Computed values

At the r2SCAN level, SnGe2Sb in No. 74 shows a magnetic moment of 0.00 μB/formula unit.
At the r2SCAN level, SnPa2O6 in No. 139 shows a magnetic moment of 0.00 μB/formula unit.
According to r2SCAN, Ra6Sb2Se3 in No. 12 has a magnetic moment of 0.00 μB/formula unit.
At the RPBE level, LiInCo2O4 in C2/m (remark: another spin order may be lower) shows a magnetic moment of 6.00 μB/formula unit.
According to r2SCAN, BaCs2Te2O8 in No. 8 has a magnetic moment of 0.00 μB/formula unit.
According to r2SCAN, Al3TiCo4 in No. 229 (remark: another spin order may be lower) has a magnetic moment of 1.00 μB/formula unit.
According to r2SCAN+U, MoTlCs2F6 in No. 225 has a magnetic moment of 3.0 μB/formula unit.
According to LDA+U, MoVF6 in No. 148 has a magnetic moment of 5.00 μB/formula unit.
At the r2SCAN+U level, V2CeO7 in No. 36 shows a magnetic moment of 0.00 μB/formula unit.
At the r2SCAN+rVV10 level, Mg3CTe in No. 221 shows a magnetic moment of 0.00 μB/formula unit.
At the r2SCAN level, Li3OCl in No. 194 shows a magnetic moment of 0.00 μB/formula unit.
At the WC level, Ag3Ni4Co in No. 99 (remark: another spin order may be lower) shows a magnetic moment of 3.90 μB/formula unit.
According to rev-vdW-DF2, CoNiGa2 in P4/mmm has a magnetic moment of 0.68 μB/formula unit.
According to r2SCAN, AgYS2 in No. 109 has a magnetic moment of 0.00 μB/formula unit.
According to r2SCAN+rVV10, Ag3Na2Cl8 in No. 12 has a magnetic moment of 0.00 μB/formula unit.
According to r2SCAN, Rh2Ni3Co3 in No. 59 has a magnetic moment of 10.10 μB/formula unit.
According to r2SCAN+rVV10, CoF3 in No. 167 has a magnetic moment of 0.00 μB/formula unit.
At the r2SCAN level, CrBiCs5O3 in No. 63 shows a magnetic moment of 0.00 μB/formula unit.
According to r2SCAN, Zr19Te21 in No. 157 has a magnetic moment of 0.00 μB/formula unit.
At the r2SCAN level, NbSr2O4 in No. 139 shows a magnetic moment of 0.00 μB/formula unit.
According to revPBE, Co3VN in No. 221 (remark: another spin order may be lower) has a magnetic moment of 4.82 μB/formula unit.
According to TPSS, ZnCoBa2O2S2 in No. 156 (remark: another spin order may be lower) has a magnetic moment of 3.00 μB/formula unit.
According to r2SCAN, Sc2PTe in R-3m has a magnetic moment of 0.00 μB/formula unit.
According to r2SCAN, CaGd4Y11Ru4I20 in P1 (remark: the magnetic order is undecided) has a magnetic moment of 15.00 μB/formula unit.
At the r2SCAN level, VRh4CuGa2 in P4/mmm shows a magnetic moment of 0.68 μB/formula unit.
According to r2SCAN+rVV10, BaCHF2 in No. 147 has a magnetic moment of 0.00 μB/formula unit.
At the WC level, GdB6 in No. 221 (remark: other calculations of this phase find no net moment) shows a magnetic moment of 7.11 μB/formula unit.
According to EV93, Ni7Pt5 in No. 47 has a magnetic moment of 7.06 μB/formula unit.
At the r2SCAN level, HfScN2 in No. 166 shows a magnetic moment of 0.00 μB/formula unit.
According to HSE06, ReLiN2 in No. 194 has a magnetic moment of 0.00 μB/formula unit.
According to PBE, CrMo2Zr3N6 in No. 156 (remark: not the ground state) has a magnetic moment of 2.17 μB/formula unit.
At the r2SCAN+rVV10 level, In2AuCuTe2Se2 in No. 5 shows a magnetic moment of 0.00 μB/formula unit.